Calculated properties

Q: What does revTPSS give for pyrite-type IrO2?
A: The volume of the unit cell is 118.1 Å³ and the number of atoms in the cell is 12.

Task: estimate the PW91 result for tetragonal Li4Ti3Zr (I4mm).
Answer: volume of the unit cell 305.9 Å³ and number of formula units Z 2

Task: estimate the r²SCAN result for orthorhombic AlCuTa (Imma).
Answer: volume of the unit cell 171.8 Å³ and number of formula units Z 4

Q: What does AM05 give for trigonal GaN2Y (P3m1)?
A: The volume of the unit cell is 58.70 Å³ and the number of formula units Z is 1.